Simulation summary

Crystal	Symmetry	Theory	Magnetic moment per atom [μB/atom]
monoclinic CsPdPaSe₃	P2₁/m	r²SCAN+rVV10	0.01
tetragonal Lu₂Fe₃Si₅	P4/mnc	DFT-r2SCAN	0.00